Computed values

Q: What does DFT (r2SCAN) give for Cu2 In2 S5 Zn1 (Cm)?
A: The isotropic average of the electronic dielectric tensor is 8.13.

Q: What does hybrid DFT (HSE06) give for Ba1 Ga2 Te4 (I422)?
A: The computed smallest direct gap is 1.58 eV, the computed Eg^SOC is 0.99 eV, the mass density is 5.24 g/cm3 and the decomposition energy (negative if stable) is 9 meV per atom.

Task: estimate the hybrid DFT (HSE06) result for ordered GeS₀.₂₅Se₀.₇₅ (Cmc2₁) (remark: doubtful: it includes the strain energy of another functional's geometry).
Answer: formation energy per atom -0.20 eV/atom

Task: estimate the hybrid DFT (HSE06) result for rutile VO2 (P42/mnm).
Answer: electronic part of the relative permittivity (εel) 7.78, refractive index 2.79, birefringence 0.123, reflectivity below the band gap 0.223 and electronic dipole polarizability 4.88 Å³ per formula unit
As measured, it has an electronic permittivity of 9 (rutile, along c, 353 K, metallic phase, free-carrier contribution excluded, infrared lattice modes). As measured, VO2 (P42/mnm) has a refractive index of 2.16 (film, at 1540 nm, metallic state, above the transition near 61 C, spectroscopic ellipsometry).

Q: What does DFT (r2SCAN) give for VFeCoRu (Pmmm)?
A: The DOS(EF) is 0.62 per eV per atom.

Q: What does r2SCAN+U give for Cu1 Ge2 Ni1 O6 (C2/c)?
A: The elastic shear modulus is 39.3 GPa, the Young's modulus (Y) is 106 GPa, the Poisson coefficient is 0.36, the mass density is 5.53 g/cm3, the B is 112 GPa and the universal anisotropy factor AU is 6.9.

Q: What does DFT (r2SCAN) give for Cu4 La1 Pt1 (P-6m2)?
A: The L* (CIELAB colour) is 78, the redness (a*) is 3, the b* is 2 and the colour coordinate C* (CIELAB) is 4.

Q: What does rev-vdW-DF2 give for Ge1 Mn1 Se4 (P2/m) (FM)?
A: The cell volume per atom is 21.7 A^3/atom.

Task: estimate the DFT (PBEsol) result for AuAlSe2 (R-3m).
Answer: harmonic mean of the directional hole effective masses 0.486 m_e

Q: What does hybrid DFT (HSE06) give for the (010) surface of Ag3AsS4 (Pmn21) (ending in 2 S over 2 Ag, from the bulk band edges)?
A: The E_vac − E_VBM is 6.24 eV.

Task: estimate the DFT (PBEsol) result for Er2Ir3Ga (R-3m).
Answer: DOS near EF (about ±0.4 eV) 2.018 states/eV per atom, spin polarization ratio near the Fermi energy -68.02 % and largest atomic spin magnetic moment 2.585 Bohr magnetons

Task: estimate the r2SCAN+rVV10 result for CaCu2As2 (P4/nmm).
Answer: computed band-gap energy 0.00 eV